Calculated properties

GaInPSb in P2221 by PET-MAD-S 1.6 (machine-learned potential) => elastic Debye temperature 262.2 K
Sr3Sc2Cu2O5Se2 in I4/mmm by DFT-PBEsol => elastic Debye temperature 342.1 K
Nb2MoCu in P4/mmm by DFT-r2SCAN => elastic Debye temperature 360.4 K
W2Nb3 in C2/m, with the lattice vectors of V3W2 by DFT-r2SCAN => elastic Debye temperature 417.2 K